First-principles data

## I4/mcm CuAl$_2$ (101) on a Fd$\bar{3}$m Ge (100) substrate
r2SCAN+rVV10 results
minimum atom–atom distance between film and substrate: 2.28 Å
interface dipole: 0.0205 eV

## Im-3m Fe(110) on C2221 Y3TaO7(110)
r2SCAN+rVV10 results
minimum atom–atom distance between film and substrate: 2.10 Å
interface dipole: 2.12 eV

## Fd-3m LaPt2(110) on Fm-3m CaF2(110)
r2SCAN+rVV10 results
minimum atom–atom distance between film and substrate: 2.42 Å
interface dipole: 1.57 eV

## Cmcm HfGe$_2$ (001) on a R$\bar{3}$c InF$_3$ (01$\bar{1}$2) substrate
r2SCAN+rVV10 results
minimum atom–atom distance between film and substrate: 1.95 Å
interface dipole: -0.973 eV

## I4/mmm MoSi$_2$ (001) on a Pmc2$_1$ AlGaN$_2$ (010) [wurtzite (10-10)] substrate
r2SCAN+rVV10 results
minimum atom–atom distance between film and substrate: 1.81 Å
interface dipole: 0.625 eV

## P6/mmm SrAg$_5$ (10$\bar{1}$0) on a Pnma SnS (100) substrate
r2SCAN+rVV10 results
minimum atom–atom distance between film and substrate: 2.76 Å
interface dipole: -0.52 eV

## P6$_3$/mmc Co (10$\bar{1}$0) on a C2/m Sc$_2$Si$_2$O$_7$ (110) substrate
r2SCAN+rVV10 results
minimum atom–atom distance between film and substrate: 2.09 Å
interface dipole: 0.770 eV

## Pnma NiGe (001) on a P6$_3$/mmc MoSe$_2$ (0001) substrate
r2SCAN+rVV10 results
minimum atom–atom distance between film and substrate: 2.61 Å
interface dipole: 0.12 eV